{"compound": "ZrTiHf2N4", "space_group": "P2/m", "method": "r2SCAN", "D_calc [g/cm^3]": 10.17, "avg. NN distance rNN [Å]": 2.229, "a-axis length [Å]": 5.488, "length of lattice vector b [Å]": 3.175, "cell parameter along the c axis [Å]": 5.490, "interaxial angle β in the conventional cell [degrees]": 109.5}
{"compound": "IrLa2Ca", "space_group": "R3m", "method": "r2SCAN", "D_calc [g/cm^3]": 5.59}
{"compound": "Lu2TeS2", "space_group": "Immm", "method": "r²SCAN+rVV10", "D_calc [g/cm^3]": 6.49, "signed distance to the hull of all other phases (positive above) [meV atom⁻¹]": 10, "cohesive energy [eV/atom]": 5.63}
{"compound": "W2Nb", "space_group": "Cmme", "method": "r2SCAN", "D_calc [g/cm^3]": 15.44, "avg. NN distance rNN [Å]": 2.742, "a-axis length [Å]": 3.195, "length of lattice vector b [Å]": 4.519, "cell parameter along the c axis [Å]": 13.72, "⟨dNN⟩ (Nb site, 14-fold coordination) [Å]": 3.006}
{"compound": "Cs2BaCdBiAs", "space_group": "Pmc21", "method": "r²SCAN+rVV10", "D_calc [g/cm^3]": 5.92, "signed distance to the hull of all other phases (positive above) [meV atom⁻¹]": 30, "cohesive energy [eV/atom]": 2.53}
{"compound": "amorphous Zn73Mg20In7 oxide", "method": "r²SCAN+rVV10", "remark": "a learned potential made the glass", "material density [g/cm^3]": 5.110, "Young modulus [GPa]": 93.193, "average cation coordination number": 4.187, "average nearest-neighbor bond length [Å]": 1.995, "formation energy relative to the pure elements [eV/atom]": -1.794}
{"compound": "Ca2Pd3Au4", "space_group": "Fmmm", "method": "r2SCAN", "D_calc [g/cm^3]": 11.6}
{"compound": "Ba5Sb3", "space_group": "P63/mcm", "method": "r²SCAN+rVV10", "D_calc [g/cm^3]": 5.14, "signed distance to the hull of all other phases (positive above) [meV atom⁻¹]": -38, "cohesive energy [eV/atom]": 3.69, "observed": "density 5.25 g/cm³ (Mn5Si3 type, X-ray diffraction)"}
{"compound": "NF3", "space_group": "Fd-3", "method": "r²SCAN+rVV10", "D_calc [g/cm^3]": 1.83, "cohesive energy [eV/atom]": 2.38}
{"compound": "InGaV2O6", "space_group": "Ibca", "method": "r²SCAN+U", "D_calc [g/cm^3]": 5.79, "signed distance to the hull of all other phases (positive above) [meV atom⁻¹]": 43}
{"compound": "VMoPd", "space_group": "P4/nmm", "method": "r2SCAN", "D_calc [g/cm^3]": 9.59}
{"compound": "Zn29SiTe24S6", "space_group": "P1", "method": "HSEsol", "D_calc [g/cm^3]": 5.51, "signed distance to the hull of all other phases (positive above) [meV atom⁻¹]": 64}
{"compound": "HfNiNa2O4", "space_group": "P2/c", "method": "r²SCAN+U", "D_calc [g/cm^3]": 6.37, "signed distance to the hull of all other phases (positive above) [meV atom⁻¹]": 22}
{"compound": "amorphous zinc silicon tungsten oxide (Si/(Zn+Si+W) = 0.14, W/(Zn+Si+W) = 0.12)", "method": "r²SCAN+rVV10", "remark": "a learned potential made the glass", "material density [g/cm^3]": 5.51}
{"compound": "WTe2", "space_group": "P63/mmc", "method": "r²SCAN+rVV10", "D_calc [g/cm^3]": 9.191, "avg. NN distance rNN [Å]": 2.732, "a-axis length [Å]": 3.541, "cell parameter along the c axis [Å]": 29.22, "⟨dNN⟩ (W site, 6-fold coordination) [Å]": 2.732, "observed": "WTe2 (Pmn21): density 9.4 g/cm³"}
{"compound": "a-Se-S-Sb (31 at.% S and 25 at.% Sb, balance Se)", "method": "r²SCAN+rVV10", "material density [g/cm^3]": 4.303, "average nearest-neighbor bond length [Å]": 2.481}